Computed values

Task: estimate the r2SCAN+U result for Cu$_2$Fe$_3$Ti(PO$_4$)$_6$ (P1, no. 1).
Answer: resistivity times mean free path along worst axis 545 ×10⁻¹⁶ Ω m² and spin polarisation of current 20 %

Task: estimate the r2SCAN+rVV10 result for Y$_2$Bi (Pnma, no. 62).
Answer: resistivity times mean free path along worst axis 83.8 ×10⁻¹⁶ Ω m² and spin polarisation of current 35 %

Task: estimate the DFT-r2SCAN result for WCo$_3$Ni$_4$ (I4/mmm, no. 139).
Answer: resistivity times mean free path along worst axis 27.6 ×10⁻¹⁶ Ω m² and spin polarisation of current 14 %

Q: What does DFT-r2SCAN give for Mg$_2$MnAu$_8$ (C2/m, no. 12)?
A: The resistivity times mean free path along worst axis is 15.6 ×10⁻¹⁶ Ω m² and the spin polarisation of current is 26 %.

Task: estimate the DFT-r2SCAN result for Mn$_3$Zn$_5$ (Cmmm, no. 65).
Answer: resistivity times mean free path along worst axis 22.7 ×10⁻¹⁶ Ω m² and spin polarisation of current 21 %

Q: What does DFT-r2SCAN give for BaNi$_6$P$_2$ (P4/mmm, no. 123)?
A: The resistivity times mean free path along worst axis is 42.4 ×10⁻¹⁶ Ω m² and the spin polarisation of current is 54 %.

Task: estimate the DFT-r2SCAN result for Sc4SiN2S (P-6m2).
Answer: resistivity times mean free path along worst axis 269 ×10⁻¹⁶ Ω m²

Q: What does DFT-r2SCAN give for Pd$_4$SnTe (Cmcm, no. 63)?
A: The resistivity times mean free path along worst axis is 24.4 ×10⁻¹⁶ Ω m².